Simulation summary

1. Ti2MoAl in P4/mmm: MACE-MPA-0 (machine-learned potential) formation energy -0.34 eV/atom